tetragonal NiIr5 in No. 123, (110) in-plane biaxial strain of -1%
functional: BEEF-vdW
density of states within about 0.2 eV of the Fermi level: 1.109 states/eV per atom
energy relative to the unstrained cell: 4.850 meV/atom
mean in-plane stress, positive in tension: -5.479 GPa

orthorhombic CoIrRuNb in No. 47, (001) in-plane biaxial strain of -0.8%
functional: GGA-PBEsol
density of states within about 0.2 eV of the Fermi level: 0.848 states/eV per atom
mean Fermi velocity: 4.090 10⁵ m/s
energy relative to the unstrained cell: 2.543 meV/atom
mean in-plane stress, positive in tension: -3.725 GPa